First-principles data

Task: estimate the r²SCAN+rVV10 result for rubidium lithium thorium selenide (Rb₂Li₂ThSe₄) [C2/m, monoclinic].
Answer: energy separation ΔE to the next valence band 0.01 eV